DFT results

compound & symmetry & case & lab value & theory & workfunction [eV] \\
\hline
TiNbGaC & P-6m2 & (10-11) surface, ending in half a plane of C over Ga and Nb & - & r²SCAN & 4.34 \\
Mn5Co2Al & P4/nmm & (100) surface & - & r²SCAN & 4.47 \\
Ba3 Ge4 Zn2(110) slab & No. 12 & 8.2 Å film & - & HSE & 2.99 \\
bcc antimony(211) slab & - & - & Sb (rhombohedral, R-3m): work function 4.55 eV & r2SCAN+rVV10 & 4.13 \\
Ti2Ta2C3 & C2/m & (100) surface, ending in Ta over Ti & - & r²SCAN & 4.85 \\
Ag1 Gd1 Ge1(11$\bar{2}$1) slab & No. 189 & terminated by AgGe over Gd & - & r²SCAN & 3.78 \\
Co1 Ir1(11$\bar{2}$0) slab & No. 187 & 4.0 Å film & - & GGA-PBEsol & 4.74 \\
stannite-type Cu$_{2}$CdSiTe$_{4}$(110) slab & - & terminated by CdSiTe$_{2}$ over Te & - & r2SCAN+rVV10 & 4.92 \\
Hf1 Ir1 Sn1 & - & thin (110)-oriented layer, about 9 Å thick, with Pt for the outermost Ir & - & r²SCAN & 4.46 \\
Cr5 Se8(20$\bar{1}$) slab & No. 12 & terminated by Se over Cr, Se and Se & - & r²SCAN & 5.64 \\
CoNi3Si4 & P21/m & (100) surface, ending in Si over CoNi & - & r²SCAN & 4.93 \\
ordered CoGa$_{0.2}$Al$_{0.8}$(110) slab & No. 123 & 6.0 Å film & - & r²SCAN & 4.88 \\
As1 Pd5 Sb1(112) slab & No. 123 & terminated by 2 Pd over PdSbAs & - & r²SCAN & 4.79 \\
Co1 Sc1 Zr2(100) slab & No. 62 & 9.2 Å film & - & HSE & 3.46 \\
Ni1 Sc2 Si2(20$\bar{1}$) slab & No. 12 & terminated by Sc over ScSi & - & r²SCAN & 3.18 \\
Co3GaGe2 & P6/mmm & (0001) surface, ending in 2 Ge over Co3Ga & - & r²SCAN & 4.91 \\